Computed values

compound, symmetry, method, result
CaAgAs, P-62m, r²SCAN, mean on site force constant (Ca) 77 N/m; mean on site force constant (Ag) 47 N/m; mean on site force constant (As) 99 N/m
CrO8P2, C2/c, r²SCAN, mean on site force constant (Cr) 441 N/m; mean on site force constant (P) 910 N/m; mean on site force constant (O) 348 N/m
NiCrO4 (nickel chromate), Cmcm, r2SCAN+U, mean on site force constant (Ni) 183 N/m; mean on site force constant (Cr) 961 N/m; mean on site force constant (O) 274 N/m
Ba2(O2)F2, C2/m, r²SCAN, mean on site force constant (Ba) 115 N/m; mean on site force constant (O) 163 N/m; mean on site force constant (F) 52 N/m
Ba2CaWO6 (barium calcium tungstate), C2/m, r²SCAN, mean on site force constant (Ba) 86 N/m; mean on site force constant (Ca) 178 N/m; mean on site force constant (W) 586 N/m; mean on site force constant (O) 183 N/m
BaMg4Mn6O15, Im-3m, r2SCAN+U, mean on site force constant (Ba) 31 N/m; mean on site force constant (Mg) 182 N/m; mean on site force constant (Mn) 370 N/m; mean on site force constant (O) 182 N/m
InMg3, P63/mmc, r²SCAN, mean on site force constant (Mg) 50 N/m; mean on site force constant (In) 53 N/m
CdTe3Zn2, Cc, r2SCAN+rVV10, mean on site force constant (Cd) 82 N/m; mean on site force constant (Zn) 84 N/m; mean on site force constant (Te) 119 N/m
B2Cr3, P4/mbm, r²SCAN, mean on site force constant (Cr) 251 N/m; mean on site force constant (B) 230 N/m
Ca2Mg(PO4)2·2H2O, P-1, r²SCAN, mean on site force constant (Ca) 118 N/m; mean on site force constant (Mg) 180 N/m; mean on site force constant (H) 229 N/m; mean on site force constant (P) 1010 N/m; mean on site force constant (O) 371 N/m
BaCaMnTe3, Pnma, r2SCAN+rVV10, mean on site force constant (Ba) 61 N/m; mean on site force constant (Ca) 34 N/m; mean on site force constant (Mn) 99 N/m; mean on site force constant (Te) 76 N/m
modified pyrochlore F6Fe2Rb, -, r2SCAN+U, mean on site force constant (Rb) 24 N/m; mean on site force constant (Fe) 266 N/m; mean on site force constant (F) 110 N/m
CdMgSe2, P3m1, r2SCAN+rVV10, mean on site force constant (Mg) 95 N/m; mean on site force constant (Cd) 94 N/m; mean on site force constant (Se) 114 N/m
OsCl4 (osmium tetrachloride), Cmmm, r2SCAN+rVV10, mean on site force constant (Os) 346 N/m; mean on site force constant (Cl) 119 N/m
STa2, Pbcm, r²SCAN, mean on site force constant (Ta) 237 N/m; mean on site force constant (S) 185 N/m
Ba6S2Se3Te, C2/m, r2SCAN+rVV10, mean on site force constant (Ba) 68 N/m; mean on site force constant (Te) 75 N/m; mean on site force constant (Se) 59 N/m; mean on site force constant (S) 51 N/m